Computed values

r2SCAN predicts that interstitial C in Fe4Pt (I4/m) has a binding energy of one added C atom of -1.55 eV, a volume that one added C atom takes up of 7.5 Å³ and a change of the cell's net moment with one C atom added of -1.48 μB.